cubic Ni2CuSb (space group Fm-3m, no. 225) by DFT (r2SCAN) -> L* 69, CIELAB a* -11, b* -10, C* value in CIELAB color space 15
monoclinic Fr6I2Br3 (space group C2/m, no. 12) by r2SCAN+rVV10 -> μ_0M 0.017 T, spin polarization P at the Fermi energy 57 %
triclinic PdSi4P4 (space group P1, no. 1) by DFT (r2SCAN) -> density of states at the Fermi energy 0.044 per eV per atom
monoclinic ordered Mg0.625Cd0.125Hg0.25Se (space group Cm, no. 8) by WC (remark: doubtful: it includes the strain energy of another functional's geometry) -> excess enthalpy over a mechanical mixture of R3m Cd3HgSe4 and R3m Mg3HgSe4 -0.061 meV per atom
AgInTe2 (space group Pna21) by r2SCAN+rVV10 -> calculated bandgap 0.65 eV; vs observed: AgInTe2 (chalcopyrite, I-42d): band gap = 0.96 eV
rhombohedral Li6CoBr6Cl2 (space group R-3m, no. 166) by r2SCAN+U -> V/N 20.7 Å^3/atom
In8N2As4BiSb (space group Cm) by BEEF-vdW -> density of states N(E) averaged over approximately E_F ± 0.4 eV 0.163 states/eV per atom
monoclinic Sr2YZrAs4 (space group P2/m, no. 10) by r2SCAN+rVV10 -> mean Bader effective charge Q_B of Sr 1.40 e, mean Bader effective charge Q_B of Y 1.80 e, mean Bader effective charge Q_B of Zr 1.84 e, mean Bader effective charge Q_B of As -1.61 e
tetragonal Ba2SrGa2O6 (space group I4/mmm, no. 139) by DFT (r2SCAN) -> ΔE(VB1–VB2) 0.08 eV
rhombohedral PbSnS2 (space group R-3m, no. 166) by hybrid DFT (HSE06) -> calculated bandgap 0.26 eV; vs observed: PbSnS2 (Pnma): optical gap = 1.05 eV
luzonite Ga0.75Al0.25As (space group P-43m, no. 215), As(3d) photoemission peak, reference: arsenic, in space group 166 by DFT (r2SCAN) -> binding energy below the valence band edge 40.30 eV, core-level shift (CLS) -1.40 eV, core-level shift in the initial-state approximation -1.75 eV, final-state contribution to the core-level shift 0.34 eV
tetragonal YPdCuSi2 (space group I-4m2, no. 119) by DFT (r2SCAN) -> density of states at the Fermi energy 0.31 per eV per atom
CaLaCuAu (space group F-43m) by DFT (r2SCAN) -> N(E_F) with SOC 0.66 per eV per atom
tetragonal CaPt4Sb2 (space group P42/mnm, no. 136) by DFT (r2SCAN) -> calculated bandgap 0.00 eV
LaPtGa (space group Pnma), (001) surface, ending in Ga over Pt by DFT (r2SCAN) -> workfunction 3.92 eV
BaSe2 (space group I4/mcm) by DFT (r2SCAN) -> calculated density 5.148 g cm⁻³, ⟨d_NN⟩ 2.731 Å, lattice parameter a 6.675 Å, cell parameter along the c axis 8.550 Å, average Ba-site bond length (8 nearest neighbors) 3.389 Å; vs observed: BaSe2 (ThC2 type, C2/c): density = 4.94 g/cm³ (X-ray diffraction)